Calculated properties

compound  space group  method  magnetization M [μB/atom]
NaMgVCl$_6$  P-31c, trigonal  r²SCAN+U  0.2